{"compound": "(10-11) phenacite-type lithium molybdate surface", "system": "outermost layer O, subsurface Li, Mo, O, Li (out of LiO) and 2 O, from the bulk band edges", "method": "HSE06 hybrid DFT", "surface ionization energy [eV]": 9.2}
{"compound": "(121) PdU2S4 surface", "space_group": "#43", "system": "outermost layer S, subsurface Pd2US, from the bulk band edges", "method": "r2SCAN meta-GGA", "surface ionization energy [eV]": 4.2}
{"compound": "(10-10) BiHfSbO6 surface", "space_group": "#163", "system": "outermost layer a half-occupied layer of Bi2O4, subsurface HfSb, from the bulk band edges", "method": "r2SCAN meta-GGA", "surface ionization energy [eV]": 6.1}
{"compound": "(121) holmium aluminate surface", "space_group": "#62", "method": "r2SCAN meta-GGA", "remark": "4f levels left out", "surface ionization energy [eV]": 6.7}